DFT (PBEsol) predicts that tetragonal Fe5GaAl2 (P4/mmm) has a cell volume V (Z = 2) of 179.3 Å³. DFT (PBE) predicts that rhombohedral TaCo3 (R-3m) has a unit cell volume (hexagonal axes, Z = 9) of 431.1 Å³ and a volume per atom of 11.97 Å³.